{"compound": "MgZn3Se4", "space_group": "P-43m", "system": "N on Se's site, in the growth that favours it most", "method": "r2SCAN with HSE06 band edges", "remark": "further charges may be stable", "formation energy with Fermi level at valence band top (charge +1) [eV]": 2.92, "formation energy with Fermi level at valence band top (charge 0) [eV]": 2.78, "formation energy with Fermi level at valence band top (charge -1) [eV]": 3.04}
{"compound": "monoclinic Rb3Ac2BiS6", "space_group": "C2/m", "system": "Zr-for-Ac substitution, in the growth that favours it most", "method": "r2SCAN+rVV10 with HSE06 band edges", "remark": "further charges may be stable", "formation energy with Fermi level at valence band top (charge +1) [eV]": -1.52, "formation energy with Fermi level at valence band top (charge 0) [eV]": 1.43, "formation energy with Fermi level at valence band top (charge -1) [eV]": 4.43, "formation energy with Fermi level at valence band top (charge -2) [eV]": 7.42, "formation energy with Fermi level at valence band top (charge -3) [eV]": 10.62}
{"compound": "triclinic SbOF3", "space_group": "P-1", "system": "missing F atom, site 2i at 0.4 0.13 0.27, in equilibrium with the phases into which the crystal would decompose", "method": "r2SCAN+rVV10 with HSE06 band edges", "formation energy with Fermi level at valence band top (charge +1) [eV]": -1.51, "formation energy with Fermi level at valence band top (charge 0) [eV]": 1.47, "formation energy with Fermi level at valence band top (charge -1) [eV]": 4.68}
{"compound": "Ba2YTaO6", "space_group": "Fm-3m", "system": "Mg on Y's site, in the growth that favours it most", "method": "r2SCAN with HSE06 band edges", "remark": "The perfect crystal gains by a distortion that a defect or a carrier set off in another calculation, so it is probably unstable at 0 K, and these numbers are for the undistorted form", "formation energy with Fermi level at valence band top (charge -1) [eV]": 2.00}
{"compound": "Ca2GeO4", "space_group": "Pnma", "system": "interstitial Ca, in the growth that favours it most", "method": "r2SCAN with HSE06 band edges", "remark": "further charges may be stable", "formation energy with Fermi level at valence band top (charge +2) [eV]": -4.37, "formation energy with Fermi level at valence band top (charge 0) [eV]": 3.89}
{"compound": "monoclinic Sr2TiO(PO4)2", "space_group": "Cc", "system": "Al-for-Ti substitution, in the growth that favours it most", "method": "r2SCAN with HSE06 band edges", "remark": "further charges may be stable", "formation energy with Fermi level at valence band top (charge +1) [eV]": 1.26, "formation energy with Fermi level at valence band top (charge -1) [eV]": 2.51}
{"compound": "YMgInS4", "space_group": "Imma", "system": "S vacancy, site 8h at 0 0.02 0.25, in the growth that favours it most", "method": "r2SCAN with HSE06 band edges", "remark": "further charges may be stable", "formation energy with Fermi level at valence band top (charge +2) [eV]": -1.48, "formation energy with Fermi level at valence band top (charge 0) [eV]": 1.46}
{"compound": "orthorhombic MgAl2O4", "space_group": "Cmcm", "system": "Cl-for-O substitution, site 4c at 0 0.45 0.25, in the growth that favours it most", "method": "r2SCAN with HSE06 band edges", "remark": "further charges may be stable", "formation energy with Fermi level at valence band top (charge +1) [eV]": -0.87, "formation energy with Fermi level at valence band top (charge -1) [eV]": 13.91}
{"compound": "orthorhombic HgZn3Te4", "space_group": "Pmn21", "system": "Hg-on-Zn antisite, site 4b at 0.25 0.34 0.49, in the growth that favours it most", "method": "r2SCAN+rVV10 with HSE06 band edges", "formation energy with Fermi level at valence band top (charge 0) [eV]": 0.07}
{"compound": "tetragonal NaI3O8", "space_group": "P-4", "system": "native O interstitial, in equilibrium with the phases into which the crystal would decompose", "method": "r2SCAN with HSE06 band edges", "formation energy with Fermi level at valence band top (charge -1) [eV]": 3.94, "formation energy with Fermi level at valence band top (charge -2) [eV]": 5.85}
{"compound": "monoclinic Ca3AlN3", "space_group": "P21/c", "system": "Al-on-N antisite, site 4e at 0.34 0.07 0.68, in the growth that favours it most", "method": "r2SCAN with HSE06 band edges", "formation energy with Fermi level at valence band top (charge +4) [eV]": -1.23, "formation energy with Fermi level at valence band top (charge +3) [eV]": 0.33, "formation energy with Fermi level at valence band top (charge +2) [eV]": 2.59, "formation energy with Fermi level at valence band top (charge +1) [eV]": 4.76, "formation energy with Fermi level at valence band top (charge -1) [eV]": 9.60, "formation energy with Fermi level at valence band top (charge -2) [eV]": 12.54}
{"compound": "tetragonal MgHg2CdTe4", "space_group": "I-42m", "system": "missing Hg atom, in the growth that favours it most", "method": "r2SCAN+rVV10 with HSE06 band edges", "formation energy with Fermi level at valence band top (charge +4) [eV]": 2.12, "formation energy with Fermi level at valence band top (charge +3) [eV]": 1.77, "formation energy with Fermi level at valence band top (charge +2) [eV]": 1.61, "formation energy with Fermi level at valence band top (charge +1) [eV]": 2.59, "formation energy with Fermi level at valence band top (charge 0) [eV]": 1.63, "formation energy with Fermi level at valence band top (charge -2) [eV]": 2.42}
{"compound": "cubic NbRhGe", "space_group": "F-43m", "system": "In-for-Ge substitution, in the growth that favours it most", "method": "r2SCAN with HSE06 band edges", "formation energy with Fermi level at valence band top (charge 0) [eV]": 1.54, "formation energy with Fermi level at valence band top (charge -1) [eV]": 1.55}
{"compound": "2H-WSe2", "space_group": "P63/mmc", "system": "interstitial As, in the growth that favours it most", "method": "r2SCAN+rVV10 with HSE06 band edges", "remark": "further charges may be stable", "formation energy with Fermi level at valence band top (charge +3) [eV]": 3.97, "formation energy with Fermi level at valence band top (charge +2) [eV]": 3.85, "formation energy with Fermi level at valence band top (charge +1) [eV]": 4.18, "formation energy with Fermi level at valence band top (charge 0) [eV]": 4.34, "formation energy with Fermi level at valence band top (charge -1) [eV]": 4.68}
{"compound": "Sr2ScGaS5", "space_group": "Cmc21", "system": "Pm on Sr's site, site 4a at 0 0.13 0.36, in the growth that favours it most", "method": "r2SCAN with HSE06 band edges", "remark": "further charges may be stable", "formation energy with Fermi level at valence band top (charge +1) [eV]": -1.93}
{"compound": "chalcopyrite-type ZnGeP2", "system": "missing Ge atom, in the growth that favours it most", "method": "r2SCAN with HSE06 band edges", "remark": "further charges may be stable", "formation energy with Fermi level at valence band top (charge -4) [eV]": 8.79}